DFT results

Formula	Symmetry	Case	Method	Remark	Result
wolframite InNbO4	-	hydrogen interstitial defect	hybrid DFT (HSE06)	further charges may be stable	emission FWHM at 300 K for hole capture in charge state 0 0.69 eV
Ba2Nd2Fe4O11	No. 65	-	r2SCAN+U	-	ratio of bulk modulus to shear modulus 1.90; longitudinal sound velocity v_L 6.42 km/s; transverse acoustic velocity 3.57 km/s; mean sound velocity v_m 3.98 km/s; θ_Debye 506 K; amorphous limit of the lattice thermal conductivity 1.4 W/(m·K)
C15 TaCo2	Fd-3m	-	hybrid DFT (HSE06)	-	net magnetic moment μ 1.7 μB per atom
Y2MgPtO6	No. 146	-	DFT (r2SCAN)	-	average QTAIM charge of Y 2.24 e; average QTAIM charge of Mg 1.76 e; average QTAIM charge of Pt 1.55 e; average QTAIM charge of O -1.30 e
Li3PrSb2	P-3m1	(10-10) surface, ending in Li (out of LiSb) over Sb (out of LiSb) and LiPr	DFT (r2SCAN)	-	specific surface energy 0.8 J/m²
SrNiPt2Ga4	No. 166	-	DFT (r2SCAN)	-	minimum Ni–Ga interatomic distance 2.55 Å; minimum Pt–Ga interatomic distance 2.57 Å; minimum Sr–Ga interatomic distance 3.21 Å
Th2C2Sb	No. 15	(101)-oriented surface	DFT (r2SCAN)	-	specific surface energy 0.9 J/m²
In2Al2AsSb3	No. 115	using the In2Al2PSb3 cell parameters	hybrid DFT (HSE06)	-	computed direct band gap 1.096 eV